First-principles data

orthorhombic CsCd₂Cl₅ [Cmcm] | r²SCAN + spin-orbit coupling | valence-band spin splitting Δv 0.00 meV | VB spin-splitting coefficient α 0.00 eV Å | spin-splitting energy ΔE (CB) 0.00 meV | spin-splitting coefficient αCB 0.00 eV Å
orthorhombic Rb₂AuSbS₄ [Pbcm] | r²SCAN + spin-orbit coupling | valence-band spin splitting Δv 0.00 meV | VB spin-splitting coefficient α 0.00 eV Å | spin-splitting energy ΔE (CB) 0.00 meV | spin-splitting coefficient αCB 0.00 eV Å
monoclinic C₁₄H₁₄N₄S₄ [C2/c] | r²SCAN + spin-orbit coupling | valence-band spin splitting Δv 0.00 meV | VB spin-splitting coefficient α 0.00 eV Å | spin-splitting energy ΔE (CB) 0.00 meV | spin-splitting coefficient αCB 0.00 eV Å
rhombohedral Rb₄CdCl₆ [R-3c] | r²SCAN + spin-orbit coupling | valence-band spin splitting Δv 0.00 meV | VB spin-splitting coefficient α 0.00 eV Å | spin-splitting energy ΔE (CB) 0.00 meV | spin-splitting coefficient αCB 0.00 eV Å
tetragonal K₂AlCl₄F [P4/mmm] | r²SCAN + spin-orbit coupling | valence-band spin splitting Δv 0.00 meV | VB spin-splitting coefficient α 0.00 eV Å | spin-splitting energy ΔE (CB) 0.00 meV | spin-splitting coefficient αCB 0.00 eV Å
monoclinic RbNaScCl₅ [C2/c] | r²SCAN + spin-orbit coupling | valence-band spin splitting Δv 0.00 meV | VB spin-splitting coefficient α 0.00 eV Å | spin-splitting energy ΔE (CB) 0.00 meV | spin-splitting coefficient αCB 0.00 eV Å
monoclinic K₂TeSe₄ [C2/m] | r²SCAN + spin-orbit coupling | valence-band spin splitting Δv 0.00 meV | VB spin-splitting coefficient α 0.00 eV Å | spin-splitting energy ΔE (CB) 0.00 meV | spin-splitting coefficient αCB 0.00 eV Å
triclinic magnesium pyroborate [P-1] | r²SCAN + spin-orbit coupling | valence-band spin splitting Δv 0.00 meV | VB spin-splitting coefficient α 0.00 eV Å | spin-splitting energy ΔE (CB) 0.00 meV | spin-splitting coefficient αCB 0.00 eV Å
tetragonal Tl₂InGaTe₄ [I-42m] | r²SCAN + spin-orbit coupling | valence-band spin splitting Δv 0.00 meV | spin-splitting energy ΔE (CB) 2 meV
cubic Cs₄CdU₃O₁₂ [Im-3m] | r²SCAN + spin-orbit coupling | valence-band spin splitting Δv 0.00 meV | VB spin-splitting coefficient α 0.00 eV Å | spin-splitting energy ΔE (CB) 0.00 meV | spin-splitting coefficient αCB 0.00 eV Å
C17H19ClN2Ti [P-1] | r²SCAN + spin-orbit coupling | valence-band spin splitting Δv 0.00 meV | VB spin-splitting coefficient α 0.00 eV Å | spin-splitting energy ΔE (CB) 0.00 meV | spin-splitting coefficient αCB 0.00 eV Å
monoclinic RbLiF₂ [C2/c] | r²SCAN + spin-orbit coupling | valence-band spin splitting Δv 0.00 meV | VB spin-splitting coefficient α 0.00 eV Å | spin-splitting energy ΔE (CB) 0.00 meV | spin-splitting coefficient αCB 0.00 eV Å
orthorhombic chromium trioxide [Pmc2₁] | r²SCAN + spin-orbit coupling | valence-band spin splitting Δv 10 meV | spin-splitting energy ΔE (CB) 0.00 meV | spin-splitting coefficient αCB 0.11 eV Å
high-pressure hexagonal lithium carbonate | r²SCAN + spin-orbit coupling | valence-band spin splitting Δv 0.00 meV | VB spin-splitting coefficient α 0.00 eV Å | spin-splitting energy ΔE (CB) 0.00 meV | spin-splitting coefficient αCB 0.00 eV Å
Cu2CdO4 [I41/a] | r²SCAN + spin-orbit coupling | valence-band spin splitting Δv 0.00 meV | VB spin-splitting coefficient α 0.00 eV Å | spin-splitting energy ΔE (CB) 0.00 meV | spin-splitting coefficient αCB 0.00 eV Å
rhombohedral Tl₂PbMo₂O₈ [R-3m] | r²SCAN + spin-orbit coupling | valence-band spin splitting Δv 0.00 meV | VB spin-splitting coefficient α 0.00 eV Å | spin-splitting energy ΔE (CB) 0.00 meV | spin-splitting coefficient αCB 0.00 eV Å
RaLa2F8 [C2/m] | r²SCAN + spin-orbit coupling | valence-band spin splitting Δv 0.00 meV | VB spin-splitting coefficient α 0.00 eV Å | spin-splitting energy ΔE (CB) 0.00 meV | spin-splitting coefficient αCB 0.00 eV Å
SrBeTh2N4 [Cmcm] | r²SCAN + spin-orbit coupling | valence-band spin splitting Δv 0.00 meV | VB spin-splitting coefficient α 0.00 eV Å | spin-splitting energy ΔE (CB) 0.00 meV | spin-splitting coefficient αCB 0.00 eV Å